Simulation summary

r²SCAN gives Ru5Ni2Ge4 (space group P3m1) a volume of the unit cell (11 atoms) of 152.8 Å³.
MACE-MPA-0 (machine-learned potential) gives monoclinic O5Ta2 (space group #12) a unit-cell volume (Z = 2) of 192.9 Å³.
BEEF-vdW gives In4GaP2Sb3 (space group R3m) a volume of the conventional unit cell (hexagonal axes) of 948.3 Å³ and a number of atoms in the cell of 30.
r²SCAN predicts that monoclinic CdMgS2 (space group #8) has a volume of the unit cell of 383.1 Å³, a number of formula units Z of 4 and a volume per atom of 23.95 Å³.
GGA-PBE predicts that hexagonal MnP (space group #194) has a unit-cell volume (Z = 2) of 52.19 Å³.
GFN1-xTB (tight binding) predicts that orthorhombic Al3As2P (space group #36) has a cell volume V (24 atoms) of 515.7 Å³.
r2SCAN+rVV10 gives VNi2Si2 (space group I4/mmm) a conventional cell volume (10 atoms) of 121.7 Å³.
r²SCAN gives SrO6Br2 (space group C2/c) a volume of the conventional unit cell (Z = 4) of 590.9 Å³.
r²SCAN predicts that cubic F6SnSr (space group #225) has a unit cell volume of 671.3 Å³ and a number of atoms in the cell of 32.
r²SCAN gives CaYPt2Ga4 (space group Amm2) a volume of the unit cell of 297.1 Å³ and a number of atoms in the cell of 16.
vdW-DF3-opt1 gives tetragonal AsGe4P3 (space group #107) a conventional cell volume of 295.3 Å³ and a number of formula units Z of 2.
GGA-PBEsol gives Cd4SnTe5 (space group I4/mmm) a volume of the conventional unit cell (Z = 2) of 554.0 Å³.
r²SCAN gives BaIrAs2 (space group Cmcm) a cell volume V of 367.4 Å³, a number of formula units Z of 4 and a volume per atom of 22.96 Å³.
MACE-MPA-0 (machine-learned potential) predicts that hexagonal B2STa3 (space group #194) has a cell volume (12 atoms) of 158.2 Å³.
r²SCAN predicts that monoclinic CsHO4W (space group #14) has a conventional cell volume of 519.4 Å³ and a number of atoms in the cell of 28.
r²SCAN gives cubic NNb3Zn2 (space group #213) a unit cell volume (24 atoms) of 339.6 Å³.
optPBE-vdW predicts that cubic CuHfInIr (space group #216) has a cell volume V (Z = 4) of 275.3 Å³.
SevenNet-l3i5 (machine-learned potential) predicts that orthorhombic GaLa6Pb2 (space group #38) (remark: doubtful: it relaxed to a cell whose proportions differ from the given one's by over 8%) has a unit cell volume (18 atoms) of 605.0 Å³ and a volume per atom of 33.61 Å³.
r2SCAN-L gives monoclinic GeHfP4Sn2 (space group #8) a unit cell volume (Z = 2) of 420.7 Å³.
r²SCAN predicts that cubic PtRh5S8 (space group #216) has a unit cell volume (Z = 4) of 952.0 Å³.
HSE predicts that rhombohedral Cl6Rb2Zr (space group #148) has a cell volume (hexagonal axes, 27 atoms) of 832.2 Å³ and a volume per atom of 30.82 Å³.
GGA-PBEsol gives orthorhombic MoN4Sc2 (space group #70) a cell volume (56 atoms) of 703.7 Å³.
GGA-PBEsol gives rhombohedral AsHgInSe (space group #160) a volume of the unit cell (hexagonal axes) of 343.3 Å³, a number of atoms in the cell of 12 and a volume per atom of 28.61 Å³.
r²SCAN gives orthorhombic Ge2IrTb (space group #71) a unit cell volume of 607.0 Å³, a number of formula units Z of 8 and a volume per atom of 18.97 Å³.
PBE+U gives spinel CdCr2O4 (space group Fd-3m) a unit cell volume of 674.2 Å³, a number of formula units Z of 8 and a volume per atom of 12.04 Å³.
HISS predicts that orthorhombic Be4TiZr (space group #71) has a unit-cell volume of 148.1 Å³ and a number of formula units Z of 2.
r²SCAN predicts that orthorhombic Co3CuNb2 (space group #40) has a unit cell volume of 317.4 Å³ and a number of atoms in the cell of 24.
GGA-PBEsol gives spinel Co2O4Si a volume of the conventional unit cell of 522.9 Å³ and a number of formula units Z of 8.
AM05 gives Y2PtO2 (space group I4/mmm) a unit-cell volume of 168.3 Å³ and a number of formula units Z of 2.
PET-OMat-S (machine-learned potential) predicts that Na3CuCl4 (space group I-42m) has a unit-cell volume of 434.9 Å³ and a number of formula units Z of 2.
HSE gives cubic antiperovskite OPbSr3 a unit cell volume (5 atoms) of 138.0 Å³.
r²SCAN gives LiCa6Ni5N6 (space group Pmmm) a cell volume (Z = 1) of 266.8 Å³ and a volume per atom of 14.82 Å³.